alpha-gallia [#167], at p = 3 GPa
functional: DFT (PBEsol)
length of lattice vector a: 4.986 Å
lattice constant c: 13.38 Å
mass per unit volume: 6.480 g/cm3
average nearest-neighbor distance ⟨dNN⟩: 1.923 Å
shortest center-to-vertex distance in the Ga coordination polyhedron: 1.923 Å
longest Ga bond length in the first coordination shell: 2.072 Å
experimental value: Ga2O3 (alpha, R-3c) at ambient pressure: density 6.44 g/cm³; Ga2O3 (α, R-3c) at ambient pressure: a = 4.98, c = 13.43 Å

cubic boron monoarsenide, +3% (001) biaxial strain
functional: hybrid DFT (HSE06)
calculated band gap: 1.25 eV
experimental value: unstrained BAs (zincblende, F-43m): band gap 1.82 eV